Crystal	Symmetry	Method	Result
trigonal cesium yttrium vanadium bromide CsYVBr6	P312, trigonal	r2SCAN+U+rVV10	electric field gradient Vzz at Cs -6.23 ×10²¹ V/m²; (Vxx − Vyy)/Vzz at the Cs site 0.00; Cs NQCC (absolute value) 0.516 MHz; highest nuclear quadrupole resonance frequency of cesium 0.111 MHz; electric field gradient Vzz at Y 0.69 ×10²¹ V/m²; (Vxx − Vyy)/Vzz at the Y site 0.00
rhombohedral magnesium titanium sulfide MgTi4S8	R-3m, rhombohedral	r²SCAN	electric field gradient Vzz at Mg -0.09 ×10²¹ V/m²; (Vxx − Vyy)/Vzz at the Mg site 0.00; Mg NQCC (absolute value) 0.442 MHz; highest nuclear quadrupole resonance frequency of magnesium 0.133 MHz
monoclinic sodium actinium scandium telluride Na2AcScTe4	P2/m, monoclinic	r2SCAN+rVV10	electric field gradient Vzz at Sc -0.64 ×10²¹ V/m²; (Vxx − Vyy)/Vzz at the Sc site 0.89; Sc NQCC (absolute value) 3.43 MHz; highest nuclear quadrupole resonance frequency of scandium 0.673 MHz; electric field gradient Vzz at Ac -6.85 ×10²¹ V/m²; (Vxx − Vyy)/Vzz at the Ac site 0.64
Y5Ru4Ag	P4/mmm	r²SCAN	electric field gradient Vzz at Ag -4.54 ×10²¹ V/m²; (Vxx − Vyy)/Vzz at the Ag site 0.00
monoclinic RbSiHSe3	C2/m, monoclinic	r2SCAN+rVV10	electric field gradient Vzz at H 0.29 ×10²¹ V/m²; (Vxx − Vyy)/Vzz at the H site 0.22; H NQCC (absolute value) 0.020 MHz; highest nuclear quadrupole resonance frequency of hydrogen 0.016 MHz
orthorhombic vanadium disulfide	Fmm2, orthorhombic	r2SCAN+rVV10	electric field gradient Vzz at V -5.94 ×10²¹ V/m²; (Vxx − Vyy)/Vzz at the V site 0.01; V NQCC (absolute value) 7.47 MHz; highest nuclear quadrupole resonance frequency of vanadium 1.60 MHz; electric field gradient Vzz at S -5.22 ×10²¹ V/m²; (Vxx − Vyy)/Vzz at the S site 0.01
monoclinic barium yttrium tantalate	C2/m, monoclinic	r²SCAN	electric field gradient Vzz at Ba -1.83 ×10²¹ V/m²; (Vxx − Vyy)/Vzz at the Ba site 0.57; Ba NQCC (absolute value) 10.4 MHz; highest nuclear quadrupole resonance frequency of barium 5.49 MHz; electric field gradient Vzz at Y 0.46 ×10²¹ V/m²; (Vxx − Vyy)/Vzz at the Y site 0.98
trigonal Na6OSe2	P-3m1, trigonal	r²SCAN	electric field gradient Vzz at Na -2.27 ×10²¹ V/m²; (Vxx − Vyy)/Vzz at the Na site 0.01; Na NQCC (absolute value) 5.72 MHz; highest nuclear quadrupole resonance frequency of sodium 2.86 MHz; electric field gradient Vzz at O 3.69 ×10²¹ V/m²; (Vxx − Vyy)/Vzz at the O site 0.00